Computed values

Q: What does PET-OMat-S (machine-learned potential) give for Sc4C2SbAs [Amm2]?
A: The volume of the conventional unit cell is 277.0 Å³ and the number of formula units Z is 2.

Task: estimate the HSE result for PbRe2O6 [P-31m].
Answer: volume of the unit cell (9 atoms) 127.8 Å³ and volume per atom 14.20 Å³